First-principles data

formula & space group & theory & result \\
\hline
HfV$_2$In$_4$ & I4/mmm & PET-OMAD-S (machine-learned potential) & volume of the unit cell (Z = 2) 264.0 Å³ \\
Pd3Se2 & R32 & MACE-MPA-0 (machine-learned potential) & conventional cell volume (hexagonal axes) 291.6 Å³; number of formula units Z 3 \\
TiTaSi & Ima2 & MACE-MPA-0 (machine-learned potential) & conventional cell volume 190.1 Å³; number of atoms in the cell 12; volume per atom 15.84 Å³ \\
MoCoAl$_5$ & P4/mmm & PET-OMat-S (machine-learned potential) & unit cell volume (Z = 1) 105.3 Å³; volume per atom 15.04 Å³ \\
In$_4$GaP$_5$ & R3m & PET-MAD-S 1.6 (machine-learned potential) & volume of the conventional unit cell (hexagonal axes) 738.5 Å³; number of formula units Z 3 \\
Sr2CaTi3O9 & Cmmm & LDA & conventional cell volume (30 atoms) 340.9 Å³ \\
ZrNF & R-3m & r²SCAN & conventional cell volume (hexagonal axes, 18 atoms) 212.0 Å³ \\
rock-salt TiN & - & optB88-vdW & unit cell volume (Z = 4) 77.01 Å³; volume per atom 9.627 Å³ \\
PbGa$_2$Cl$_2$F$_6$ & P-3m1 & r²SCAN+rVV10 & volume of the unit cell (Z = 1) 221.8 Å³; volume per atom 20.16 Å³ \\
Mg2Zn4Se4STe & P1 & PET-OMAD-S+D3(BJ) (machine-learned potential) & cell volume 277.6 Å³; number of atoms in the cell 12; volume per atom 23.14 Å³ \\
Cd3Hg2Se2Te3 & R3m & HISS & volume of the unit cell (hexagonal axes, 30 atoms) 964.4 Å³ \\
Ni4SiB & P21/m & r²SCAN & cell volume 117.8 Å³; number of formula units Z 2 \\
MnS2 & Pnnm & r²SCAN & unit cell volume (6 atoms) 113.0 Å³ \\
TaNbSi$_2$ & P-6m2 & GGA-PBEsol & cell volume V 81.54 Å³; number of formula units Z 1 \\
PtNi$_5$ & C2/m & GGA-PBE & volume of the conventional unit cell 141.6 Å³; number of formula units Z 2 \\
AlGaV$_2$Se$_8$ & C2 & PET-MAD-S 1.6 (machine-learned potential) & conventional cell volume 649.0 Å³; number of atoms in the cell 24 \\
Ge$_3$N$_2$ & R3m & r²SCAN+rVV10 & unit cell volume (hexagonal axes) 204.3 Å³; number of formula units Z 3; volume per atom 13.62 Å³ \\
LaCr$_2$Ge$_2$C & P4/mmm & MACE-MPA-0 (machine-learned potential) & cell volume 92.77 Å³; number of atoms in the cell 6; volume per atom 15.46 Å³ \\
AuGaAsCl & I2$_1$2$_1$2$_1$ & GGA-PBE & unit cell volume (16 atoms) 446.9 Å³ \\
PmHCl$_2$ & R3m & optB86b-vdW & conventional cell volume (hexagonal axes, Z = 3) 250.8 Å³ \\
β-KBH$_4$ & - & SCAN & cell volume 141.0 Å³; number of atoms in the cell 12; volume per atom 11.75 Å³ \\
Ba$_2$Zr$_7$O$_{16}$ & R-3 & r²SCAN & volume of the unit cell (hexagonal axes) 988.5 Å³; number of formula units Z 3; volume per atom 13.18 Å³ \\
Zr$_2$Ti$_2$Te$_3$Se$_4$S & Pm & rev-vdW-DF2 & volume of the conventional unit cell 300.1 Å³; number of atoms in the cell 12; volume per atom 25.01 Å³ \\
BaHgS$_2$ & Pmc2$_1$ & optB88-vdW & volume of the unit cell (16 atoms) 451.7 Å³ \\